DFT results

| Compound | Symmetry | Case | Theory | Band gap used in the calculation (HSE06 with spin-orbit coupling) [eV] |
|---|---|---|---|---|
| monoclinic Cu9Sc5Se12 | Pm, no. 6 | - | r2SCAN's bands fitted to HSE06's (with spin-orbit coupling) | 0.96 |
| rhombohedral Cs2NaPt3RhTe6 | R-3m, no. 166 | temperature: 300, bands: hse06, carriers: holes, doping: 19 | r2SCAN's bands fitted to HSE06's (with spin-orbit coupling) | 1.02 |
| hexagonal Mg2ZnBN3 | P63/mmc, no. 194 | - | r2SCAN's bands fitted to HSE06's (with spin-orbit coupling) | 2.07 |
| tetradymite-type Sb2Te2S | - | temperature: 600, bands: hse06, carriers: electrons, doping: 19 | r2SCAN's bands fitted to HSE06's (with spin-orbit coupling) | 0.36 |
| tetragonal TlInSe2 | - | - | r2SCAN's bands fitted to HSE06's (with spin-orbit coupling) | 0.89 |
| TlCuO | I-4m2 | temperature: 600, bands: hse06, carriers: electrons, doping: 19 | r2SCAN's bands fitted to HSE06's (with spin-orbit coupling) | 1.38 |
| orthorhombic Cs2Te3 | Cmc21, no. 36 | - | r2SCAN's bands fitted to HSE06's (with spin-orbit coupling) | 1.08 |